| compound | symmetry | method | volume [Å³ per atom] |
|---|---|---|---|
| trigonal Li3Ag2AuAt6 | P31m, trigonal | PET-MAD-S 1.6 (machine-learned potential) | 37.5 |